CdMg2Te3 [Cc] by r2SCAN+rVV10 -> Pugh's ratio B/G 3.01, longitudinal speed of sound 3.59 km s⁻¹, speed of sound (transverse waves) 1.72 km s⁻¹, average acoustic velocity 1.94 km s⁻¹, Debye temperature (Θ_D) 178 K, lower limit of lattice thermal conductivity 0.37 W/m-K
ordered In0.25Al0.75Sb0.25As0.75 [P3m1], biaxial ε_∥ = -3%, (10-10) plane by r²SCAN -> lowest zone-centre optic mode frequency (negative when imaginary) 34.42 cm-1
AmCs3O6Sb2 [P-3m1], Sb-121 Mossbauer data by r²SCAN -> antimony isomer shift referenced to InSb 0.44 mm/s, electric quadrupole interaction parameter eQV_zz for antimony 12.49 mm/s, zz component of the Sb electric-field-gradient tensor in its principal axis system -28.5 ×10²¹ V/m², quadrupole asymmetry parameter for antimony 0.00
NbRh2V [P4/mmm] by r²SCAN -> bare plasma frequency ω_pl 5.02 eV, root mean square (RMS) electron velocity on the Fermi surface 4.29 ×10⁵ m/s, bulk resistivity × electron mean free path 9.06 ×10⁻¹⁶ Ω m², minimum unscreened plasma frequency 4.53 eV, highest plasma frequency ω_p in any direction 5.24 eV, product of bulk resistivity and mean free path (ρ_0λ) along the optimal axis 8.48 ×10⁻¹⁶ Ω m²
O4PtRu [Cmmm], biaxial ε_∥ = +1.2%, (001) plane by HSE06 (remark: doubtful: the run may have ended in a false, metastable or unconverged electronic or spin state) -> lowest zone-centre optic mode frequency (negative when imaginary) -1361 cm-1
C10H8ClMnN3O2 [P-1] by r2SCAN+rVV10 -> bulk modulus B 12 GPa
Al2C3Zr5 [R-3m], (01-15)-oriented surface by r²SCAN -> surface energy per unit area 1.94 J/m²
NbO10V3 [P-4m2] by r2SCAN+SOC -> intrinsic carrier concentration n_i at T = 900 K 3.9e+16 cm⁻³